Simulation summary

Compound & Symmetry & System & Theory & Remark & Result \\
\hline
C$_{15}$H$_{12}$FN$_3$O$_2$ & P$\bar{1}$, no. 2 & - & r2SCAN+rVV10 & - & fluorine electric field gradient (V$_{zz}$) 27.3 ×10²¹ V/m²; electric field gradient asymmetry η at the fluorine nucleus 0.19 \\
CaAg$_2$In$_2$ & C2/m, no. 12 & - & r2SCAN & metallic, and in good metals electrons carry most of the heat & ratio of bulk modulus to shear modulus 3.54; longitudinal sound velocity v$_L$ 3.32 km s⁻¹; transverse sound velocity 1.51 km s⁻¹; average acoustic velocity 1.70 km s⁻¹; θ$_D$ 174 K; minimum lattice thermal conductivity 0.42 W/m·K \\
Ta$_4$NiP(101) & P4/mcc, no. 124 & 7.6 Å slab & rMS-RPBEl & - & vacuum work function 4.04 eV \\
Rb$_2$KAg$_3$Bi$_2$ & R$\bar{3}$m, no. 166 & - & HSE06 & - & calculated direct band gap 1.841 eV \\
EuCo$_2$Ga$_3$ & Cmcm, no. 63 & - & r2SCAN & - & B$_0$ 93 GPa \\
La$_7$C$_3$I$_{10}$ & P$\bar{1}$, no. 2 & - & r2SCAN+rVV10 & - & total spin magnetization with SOC 0.19 μB per formula unit \\
TaNi3AlGa & Pmmm & 1 + 1 superlattice & PET-OMat-S (machine-learned potential) & - & Voigt–Reuss–Hill shear modulus 58.31 GPa; Young's modulus (Voigt–Reuss–Hill average) 157.2 GPa; VRH Poisson's ratio 0.348; polycrystalline longitudinal sound velocity 5.060 km s⁻¹; speed of sound (shear waves, polycrystal) 2.443 km s⁻¹; elastic Debye temperature θ$_D$ 349.0 K \\
ScZr5Ir6 & C2/m & - & r2SCAN & - & ħω_p (intraband, unscreened) 4.59 eV; minimum principal-axis bare plasma energy ħω_p,min 3.98 eV; energy of the lowest plasmon mode 13.41 eV; −Re(ε)/Im(ε) at a wavelength of 633 nm 0.09; solar absorptance α$_s$ (opaque) 41 %; VLT (10 nm film) 23 % \\
PrCuPb & P6$_3$/mmc, no. 194 & - & r2SCAN & - & interband imaginary permittivity ε″ at 3 eV 14; interband imaginary permittivity ε″ at 5 eV 9.4 \\
Bi$_2$TeS$_2$ & R3m, no. 160 & CB electrons & r2SCAN + spin-orbit coupling & The undoped crystal's own electrons and holes change the coefficient by 10 μV/K or more up to 10¹⁹ per cm³ at 600 K and up to 10¹⁹ at 900 K, and the second set's often at heavier doping and lower temperature too. Those values hang on the gap, and on giving electrons and holes the same relaxation time. r2SCAN usually makes a gap too narrow. HSE06 gives these bands a gap of 0.31 eV & thermopower S with 1e+18 carriers/cm³ at 300 K -290 uV/K; thermopower S with 1e+19 carriers/cm³ at 300 K -123 uV/K; thermopower S with 1e+20 carriers/cm³ at 300 K -56 uV/K \\
HfIr$_3$ (111)/NaScO$_2$ (0001) & - & - & r2SCAN+rVV10 & this method failed a lab check: work of separation & work per unit area to separate the interface into two free surfaces 0.583 J m-2 \\
Ba$_8$PtAg$_2$In & P2/m, no. 10 & - & r2SCAN & - & number of electrons in occupied 5p states per Ba atom 6.0; mean energy of the filled barium 5p states measured from the Fermi level -14.63 eV; number of electrons in occupied 5d states per Pt atom 9.5; mean energy of the filled platinum 5d states measured from the Fermi level -3.15 eV; number of electrons in occupied 4d states per Ag atom 9.9; mean energy of the filled silver 4d states measured from the Fermi level -5.13 eV \\
Ti$_2$WO$_6$ & P2$_1$/c, no. 14 & - & r2SCAN+U & - & calculated density 6.38 g/cc; formation energy ΔE$_{cp}$ relative to the most competing phases 11 meV atom⁻¹ \\
Be$_3$Al$_2$Si$_6$O$_{18}$ beryl & - & - & r2SCAN & - & magnetization M 0.00 Bohr magnetons per atom \\
ScMgAu$_2$Si$_2$(0001) & P$\bar{6}$m2, no. 187 & terminated by half a plane of Mg, with Au beneath & r2SCAN & - & direction-averaged surface stress (tensile positive) -1.7 N/m \\
Er$_6$Zn$_{23}$Ge & Fm$\bar{3}$m, no. 225 & - & r2SCAN & - & C11 134 GPa; C12 65.2 GPa; C44 57.9 GPa \\